DFT results

According to r2SCAN+rVV10, monoclinic Sn<sub>2</sub>Mg<sub>6</sub>NaK<sub>3</sub>O<sub>12</sub> (C2/m) has a total magnetic moment per formula unit of 0.00 μB.
At the HSE06+D3 level, Ga6Se5S4 (Pmmn) shows a net magnetic moment of 0.00 μB per formula unit.
At the DFT (r2SCAN) level, InRhTiO5 (P21/c) shows a total spin moment of 0.00 μB/formula unit.
According to r2SCAN+rVV10, rhombohedral InSn<sub>6</sub>Se<sub>8</sub> (indium tin selenide) (R-3) has a net moment per formula unit of 0.00 μB.
According to DFT (r2SCAN), tetragonal Na<sub>2</sub>NpTiO<sub>6</sub> (sodium neptunium titanium oxide) (P4mm) has a total spin moment of 0.00 μB per formula unit.
At the LAK level, rhombohedral PtV<sub>3</sub>S<sub>7</sub>Te (R3m) (remark: another spin order may be lower) shows a net magnetic moment of 3.19 μB per formula unit.
According to DFT (r2SCAN), monoclinic Hf<sub>2</sub>NbC<sub>2</sub> (hafnium niobium carbide) (C2/m) has a total magnetic moment of 0.00 μB per formula unit.
At the r2SCAN+rVV10 level, Ca2SnS4 (P-1) shows a total magnetic moment of 0.00 μB/formula unit.
According to AM05, hexagonal Mo<sub>2</sub>Co<sub>3</sub>Ni intermetallic (P-6m2) (remark: another spin order may be lower) has a magnetic moment of 3.26 μB per formula unit.
At the DFT (r2SCAN) level, monoclinic Zr<sub>8</sub>C<sub>4</sub>N<sub>3</sub> (C2/m) shows a net magnetic moment of 0.00 μB per formula unit.
According to DFT (r2SCAN), orthorhombic RbBeF<sub>3</sub> (rubidium beryllium fluoride) (Cmc2<sub>1</sub>) has a net moment of 0.00 μB/formula unit.
At the DFT (r2SCAN) level, tetragonal NdRh6InB2 (P4/mmm) (remark: 4f moments left out; the magnetic order is undecided) shows a net magnetic moment of 1.04 μB per formula unit.
At the r2SCAN+rVV10 level, monoclinic GaNbMoO<sub>7</sub> (gallium niobium molybdenum oxide) (Cc) shows a magnetic moment of 0.00 μB/formula unit.
According to DFT (r2SCAN), tetragonal NiRh<sub>3</sub>Co<sub>4</sub> intermetallic (P4mm) (remark: another spin order may be lower) has a magnetic moment per formula unit of 10.40 μB.
According to r2SCAN+rVV10, LiSnTa2S4 (P-3m1) has a total magnetic moment of 0.00 μB per formula unit.
At the DFT (r2SCAN) level, triclinic Na<sub>4</sub>RuO<sub>4</sub> (sodium ruthenium oxide) (P-1) shows a net magnetic moment of 0.00 μB/formula unit.
At the r2SCANh level, bixbyite indium(III) oxide shows a magnetic moment of 0.00 μB per formula unit.
According to DFT (r2SCAN), tetragonal Li<sub>2</sub>BaAs<sub>2</sub> (lithium barium arsenide) (I4/mmm) has a net magnetic moment of 0.00 μB per formula unit.
According to hybrid DFT (HSE06), rhombohedral Hf<sub>4</sub>PdC<sub>3</sub> (hafnium palladium carbide) (R-3m) has a net moment of 0.00 μB/formula unit.
At the DFT (PBEsol) level, NbBO4 (I41/amd) shows a magnetic moment per formula unit of 0.00 μB.
At the DFT (r2SCAN) level, Sr2Mn2OSe2F2 (I4/mmm) shows a total magnetic moment of 0.00 μB/formula unit.
According to AM05, trigonal Ru<sub>2</sub>CoAg intermetallic (P3m1) (remark: another spin order may be lower) has a total spin moment of 1.36 μB per formula unit.
According to r2SCAN+rVV10, tetragonal TlBr (thallium(I) bromide) (P4<sub>2</sub>/nmc) has a total spin moment of 0.00 μB/formula unit.
At the PBEsol+SOC level, NpS2 (P4/nmm) (remark: another spin order may be lower) shows a total spin moment of 3.09 μB per formula unit.